Crystal, Space group, Method, Result
V2O2BrCl, Pmm2, DFT-HSE06, largest magnitude of the magnetisation integrated over one V-centred atomic sphere 1.52 μB
K3CrBr6, #14, DFT-HSE06, largest magnitude of the magnetisation integrated over one Cr-centred atomic sphere 2.93 μB
BaGaIrO6, #149, DFT-HSE06, largest magnitude of the magnetisation integrated over one Ir-centred atomic sphere 0.71 μB; largest magnitude of the magnetisation integrated over one O-centred atomic sphere 0.20 μB
Mg14NiMnO16, #123, DFT-HSE06, largest magnitude of the magnetisation integrated over one Mn-centred atomic sphere 4.15 μB; largest magnitude of the magnetisation integrated over one Ni-centred atomic sphere 1.69 μB
AgCuScF6, #15, DFT-HSE06, largest magnitude of the magnetisation integrated over one Cu-centred atomic sphere 0.83 μB
MgV8O20, #6, DFT-HSE06, largest magnitude of the magnetisation integrated over one V-centred atomic sphere 0.68 μB; largest magnitude of the magnetisation integrated over one O-centred atomic sphere 0.10 μB
RbCu2UBr8, #2, DFT-HSE06, largest magnitude of the magnetisation integrated over one U-centred atomic sphere 1.94 μB; largest magnitude of the magnetisation integrated over one Cu-centred atomic sphere 0.26 μB; largest magnitude of the magnetisation integrated over one Br-centred atomic sphere 0.11 μB
BiCoFeO5, #55, DFT-HSE06, largest magnitude of the magnetisation integrated over one Fe-centred atomic sphere 3.79 μB; largest magnitude of the magnetisation integrated over one O-centred atomic sphere 0.19 μB